Simulation summary

| Formula | Symmetry | Theory | Distance between the nearest germanium and selenium atoms [Å] | Distance between the nearest potassium and selenium atoms [Å] | Distance between the nearest rubidium and selenium atoms [Å] |
|---|---|---|---|---|---|
| RbK₂GeSe₃ | C2/m | r2SCAN+rVV10 | 2.36 | 3.30 | 3.31 |